Computed values

1. Al3 N2 P1 (No. 44): DFT-LDA unit cell volume (Z = 2) 154.1 Å³, volume per atom 12.85 Å³
2. Cd23 Pt1 Se24 (No. 8): hybrid DFT (HSE06) unit cell volume (96 atoms) 2322 Å³, volume per atom 24.19 Å³